First-principles data

Within rev-vdW-DF2, monoclinic HgZn7Sb16F64 (C2/m, no. 12) is found to have a conventional cell volume of 2628 Å³ and a number of formula units Z of 2.